First-principles data

[LDA] ordered BaSrTiSe3.5S0.5 (P1, no. 1) (remark: doubtful: it includes the strain energy of another functional's geometry): ΔH_mix relative to BaSrTiS4 (P21/m) and BaSrTiSe4 (P21/m) = -2.746 meV/atom